Calculations on hcp Li with PET-OMat-S (machine-learned potential) yield a conventional cell volume (2 atoms) of 40.22 Å³ and a volume per atom of 20.11 Å³.
Calculations on Cu8Sn in I4/mmm, #139 with TM yield a unit-cell volume of 222.3 Å³ and a number of atoms in the cell of 18.
Calculations on Sm30O44(O2) in C2/m, #12 with DFT-r2SCAN yield a unit cell volume (Z = 2) of 2236 Å³.
With DFT-r2SCAN, we obtain for HgTiO3 in C2/m, #12 a volume of the conventional unit cell of 529.6 Å³ and a number of atoms in the cell of 40.
Calculations on La2PtNiB2N2 in P-4m2 with DFT-HSE06 yield a cell volume V (Z = 1) of 108.8 Å³ and a volume per atom of 13.60 Å³.
With PET-OMat-S (machine-learned potential), we obtain for Sc2Mn2CoAl in C2/m, #12 a unit cell volume (12 atoms) of 177.3 Å³.
Calculations on TaRh2 in Immm, #71 with PET-OMat-S (machine-learned potential) yield a unit cell volume (Z = 2) of 92.29 Å³.
Calculations on Sn4Te3Se in C2, #5 with PET-OMat-S (machine-learned potential) yield a volume of the unit cell (16 atoms) of 511.8 Å³.
Calculations on Ta5Fe in Cmmm, #65 with DFT-PBEsol yield a unit cell volume (Z = 2) of 195.9 Å³.
With DFT-PBE, we obtain for SrBa2F6 in P-3m1, #164 a volume of the unit cell of 176.9 Å³ and a number of atoms in the cell of 9.
Calculations on BiCuTe2 in P3m1, #156 with r2SCAN+rVV10 yield a unit-cell volume (Z = 1) of 117.0 Å³.
Calculations on LiDy2Co2 in P4/mbm, #127 with DFT-PBE yield a conventional cell volume of 191.4 Å³ and a number of atoms in the cell of 10.
Calculations on Au3NbSeS2Te in Cm, #8 with PET-OMat-S+D3(BJ) (machine-learned potential) yield a cell volume (16 atoms) of 422.9 Å³ and a volume per atom of 26.43 Å³.
With r2SCAN+rVV10, we obtain for Pb2WO5 in P21/c, #14 a cell volume (64 atoms) of 1077 Å³ and a volume per atom of 16.83 Å³.
Calculations on Al3Pt in Pm-3m, #221 with DFT-r2SCAN yield a cell volume V (4 atoms) of 59.28 Å³ and a volume per atom of 14.82 Å³.
Calculations on CoCu7In4 in P-3m1 with DFT-r2SCAN yield a volume of the conventional unit cell of 174.6 Å³ and a number of formula units Z of 1.
With DFT-r2SCAN, we obtain for Nb15Ga in Pm-3m, #221 a cell volume V (Z = 1) of 285.1 Å³.
With DFT-HSE06, we obtain for TiPdSi in Pnma, #62 a unit-cell volume (Z = 4) of 174.6 Å³.
With DFT-r2SCAN, we obtain for Co3NiAg4Cu8 in P3m1 a conventional cell volume (Z = 1) of 207.6 Å³.
With MACE-MPA-0 (machine-learned potential), we obtain for Sr2CoCuP2 in P-6m2 a unit cell volume of 123.4 Å³ and a number of formula units Z of 1.
Calculations on Rb3ScAs2 in Ibam, #72 with r2SCAN+rVV10 yield a unit-cell volume of 870.0 Å³ and a number of atoms in the cell of 24.
Calculations on CaNi2Al8 in Pbam, #55 with DFT-r2SCAN yield a cell volume (Z = 4) of 709.3 Å³.
Calculations on Si2C3 in I-4m2, #119 with DFT-PBEsol yield a volume of the conventional unit cell (20 atoms) of 187.8 Å³.
Calculations on OsRu3B8 in Amm2 with DFT-r2SCAN yield a volume of the unit cell (24 atoms) of 216.2 Å³.